DFT results

We ran r2SCAN on Ti$_{2}$Lu$_{4}$Na$_{3}$O$_{8}$ (R$\bar{3}$m) and found that its volume of the conventional unit cell (hexagonal axes) is 657.4 Å³ and its number of atoms in the cell is 51.

When KOH·5H$_{2}$O (Cmm2) is calculated with r²SCAN+rVV10, the volume of the conventional unit cell (Z = 4) is 522.7 Å³ and the volume per atom is 7.260 Å³.

We ran r2SCAN on InSc2AlN4 (P-4m2) and found that its volume of the conventional unit cell is 109.5 Å³ and its number of atoms in the cell is 8.

We ran HSE06 on ZrTiVN4 (Cmc21) and found that its volume of the conventional unit cell is 278.7 Å³ and its number of formula units Z is 4.

When 1T-SnSe2 (P-3m1) is calculated with PET-OMAD-S (machine-learned potential), the volume of the conventional unit cell (3 atoms) is 78.03 Å³.

We ran PBE on Nb$_{2}$Ca$_{4}$O$_{9}$ (P$\bar{3}$m1) and found that its volume of the conventional unit cell (Z = 1) is 217.0 Å³.

We ran MACE-MPA-0 (machine-learned potential) on PbZnCu$_{2}$S$_{4}$ (Ama2) and found that its volume of the conventional unit cell (Z = 4) is 677.7 Å³.

When Pd$_{4}$TiSc$_{3}$ (Fmmm) is calculated with PET-OMat-S (machine-learned potential), the volume of the conventional unit cell (32 atoms) is 567.4 Å³.

When LuTl$_{3}$I$_{6}$ (C2) is calculated with r2SCAN, the volume of the conventional unit cell is 947.4 Å³, the number of atoms in the cell is 20 and the volume per atom is 47.37 Å³.

We ran PBEsol on Al$_{4}$Co$_{4}$CaSrN$_{8}$ (P1) and found that its volume of the conventional unit cell is 194.1 Å³ and its number of atoms in the cell is 18.

We ran revPBE on Ag (Fm$\bar{3}$m) and found that its volume of the conventional unit cell is 74.46 Å³, its number of atoms in the cell is 4 and its volume per atom is 18.61 Å³.

We ran r2SCAN on Ni$_{2}$Lu$_{2}$O$_{7}$ (Fd$\bar{3}$m) and found that its volume of the conventional unit cell is 910.1 Å³ and its number of formula units Z is 8.